Computed values

Be$_4$Te$_3$Se in P$\bar{4}$3m was studied in PBE+D3(BJ)+SOC, where its unit cell volume equals 160.5 Å³, its number of formula units Z equals 1 and its volume per atom equals 20.07 Å³.
AuBiAs in P2$_1$3 was studied in SOGGA, where its unit cell volume (Z = 4) equals 277.1 Å³.
Within GGA-PBEsol, Cr$_3$SnO$_8$ in P2 is found to have a unit cell volume of 118.6 Å³, a number of atoms in the cell of 12 and a volume per atom of 9.887 Å³.
Fe$_2$P in I4/mcm was studied in GGA-PBEsol, where its unit cell volume equals 127.8 Å³ and its number of atoms in the cell equals 12.
K$_3$B$_5$O$_8$(OH)$_2$ in Fdd2 was studied in r2SCANh, where its unit cell volume (160 atoms) equals 2024 Å³.
Co$_2$Pd in P4/mmm was studied in TPSS, where its unit cell volume equals 47.92 Å³ and its number of atoms in the cell equals 3.
LaRhPdSn in P$\bar{3}$m1 was studied in r²SCAN, where its unit cell volume equals 173.9 Å³ and its number of formula units Z equals 2.
Within PBE+D3(BJ), NbW$_3$S$_8$ in P$\bar{6}$m2 is found to have a unit cell volume (12 atoms) of 212.0 Å³.